DFT results

Cs2FeVS4 [Fddd] by r²SCAN+rVV10 -> mean atoms-in-molecules (AIM) basin volume for Cs 37.7 Å³, mean atoms-in-molecules (AIM) basin volume for Fe 12.6 Å³, mean atoms-in-molecules (AIM) basin volume for V 10.1 Å³, mean atoms-in-molecules (AIM) basin volume for S 33.4 Å³
Y2Ru2Ge [C2/c] by r²SCAN -> mean atoms-in-molecules (AIM) basin volume for Y 15.8 Å³, mean atoms-in-molecules (AIM) basin volume for Ru 23.9 Å³, mean atoms-in-molecules (AIM) basin volume for Ge 21.0 Å³